First-principles data

formula	space group	theory	result
Li4MnNb2WO12	P1, no. 1	r2SCAN+U shifted to the HSE06 gap	principal refractive index at 589 nm (13° from a) 2.41; RI at 589 nm (44° from the c axis) 2.41; index of refraction at 589 nm along a principal axis tilted 39° from b 2.48
C4H4N6	Fdd2, no. 43	r2SCAN+rVV10 shifted to the HSE06 gap	n (E ∥ a, λ = 589 nm) 1.63; index of refraction for b-polarized light (589 nm) 1.92; index of refraction along c at a wavelength of 589 nm 1.74
RbPbIBr2	P4/mbm, no. 127	r2SCAN shifted to the HSE06 gap+SOC	RI at 589 nm (polarization ⊥ c) 2.27; index of refraction along c at a wavelength of 589 nm 3.01
CsRbCuBr4	P2_1/m, no. 11	r2SCAN+rVV10 shifted to the HSE06 gap	index of refraction for b-polarized light (589 nm) 1.46; principal refractive index at 589 nm (32° from a) 1.93; RI at 589 nm (44° from the c axis) 2.07
LaRh2O6	P-31m, no. 162	r2SCAN shifted to the HSE06 gap	RI at 589 nm (polarization ⊥ c) 1.85; index of refraction along c at a wavelength of 589 nm 2.41
BaAl4O7	Pnma, no. 62	r2SCAN shifted to the HSE06 gap	n (E ∥ a, λ = 589 nm) 1.64; index of refraction for b-polarized light (589 nm) 1.64; index of refraction along c at a wavelength of 589 nm 1.65
VP4O12	C2/c, no. 15	r2SCAN+U shifted to the HSE06 gap	index of refraction at 589 nm approximately perpendicular to the bc-plane 1.68; RI at 589 nm (8° from the c axis) 1.78; index of refraction for b-polarized light (589 nm) 1.84
Mo3SeCl7	P3m1	r2SCAN+U+rVV10 shifted to the HSE06 gap	RI at 589 nm (polarization ⊥ c) 2.46; index of refraction along c at a wavelength of 589 nm 2.29